Calculated properties

compound; symmetry; functional; remark; result
rocksalt indium mononitride; Fm-3m; SevenNet-0 (machine-learned potential); -; conventional cell volume (Z = 4) 104.5 Å³
hexagonal LiC6; P6/mmm; MACE-MPA-0 (machine-learned potential); -; "cell volume V 59.52 Å³; number of formula units Z 1"
AuAlSeTe; R3m; DFT-PBEsol; -; "conventional cell volume (hexagonal axes, Z = 3) 325.7 Å³; volume per atom 27.15 Å³"
tetragonal Ga3NP2; I-4m2; CHGNet 0.3.0+D3(BJ) (machine-learned potential); -; "conventional cell volume 203.0 Å³; number of atoms in the cell 12; volume per atom 16.92 Å³"
tetragonal zinc aluminum selenide; P-42m; PET-OMat-S (machine-learned potential); -; unit-cell volume (7 atoms) 172.0 Å³
monoclinic AgZnInTe3; Cm; DFT (r2SCAN); -; cell volume (12 atoms) 386.0 Å³
CaP2O6; C2/m; DFT (r2SCAN); -; volume of the unit cell (36 atoms) 544.7 Å³
triclinic Ta10CuPd; P-1; hybrid DFT (HSE06); -; "unit-cell volume 208.6 Å³; number of formula units Z 1"
tetragonal LaZn2HgSi; I4mm; r2SCAN+SOC; -; unit-cell volume (10 atoms) 202.1 Å³
Ba2STe; R-3m; DFT-PBEsol; -; "cell volume V (hexagonal axes) 437.2 Å³; number of formula units Z 3"
monoclinic As4S3Te3; C2/m; r2SCAN+D3(BJ); -; "conventional cell volume 494.9 Å³; number of formula units Z 2"
monoclinic LuScTa2O8; P2; MACE-MPA-0 (machine-learned potential); -; "conventional cell volume 147.9 Å³; number of atoms in the cell 12"
tetragonal Ti2Ni4AlGa; P4/mmm; DFT (r2SCAN); -; cell volume V (8 atoms) 101.0 Å³
monoclinic TaTe3; P2_1/m; DFT (LDA); -; "volume of the unit cell 418.2 Å³; number of atoms in the cell 16"
tetragonal magnesium germanium diphosphide; I-42d; DFT-PBEsol; -; "cell volume V 350.7 Å³; number of atoms in the cell 16; volume per atom 21.92 Å³"
monoclinic Zr2CN; C2/c; DFT (r2SCAN); -; "unit cell volume 402.2 Å³; number of atoms in the cell 32; volume per atom 12.57 Å³"
trigonal V4Si2CN; P-3m1; MS1; -; "cell volume 89.26 Å³; number of formula units Z 1; volume per atom 11.16 Å³"
tetragonal Hf2Ni; I4/mcm; DFT (r2SCAN); -; "cell volume V 211.7 Å³; number of formula units Z 4"
SiC; P3m1; vdW-DF2; doubtful: it relaxed to a cell whose proportions differ from the given one's by over 8%; "volume of the unit cell 78.57 Å³; number of formula units Z 3; volume per atom 13.09 Å³"
GdGa23B8N32; P1; DFT (r2SCAN); -; "unit cell volume 679.7 Å³; number of atoms in the cell 64; volume per atom 10.62 Å³"
rhombohedral ScGa(BO3)2; R-3; DFT (r2SCAN); -; "unit-cell volume (hexagonal axes) 278.4 Å³; number of atoms in the cell 30; volume per atom 9.280 Å³"
orthorhombic SrZnAl2S5; Pna2_1; DFT (r2SCAN); -; "unit cell volume 824.4 Å³; number of atoms in the cell 36"
tetragonal Fe2PtNi3; P4/mmm; MACE-MPA-0 (machine-learned potential); -; "conventional cell volume (6 atoms) 73.46 Å³; volume per atom 12.24 Å³"
orthorhombic Mg5Tl2; Ibam; DFT (r2SCAN); -; unit cell volume (28 atoms) 642.3 Å³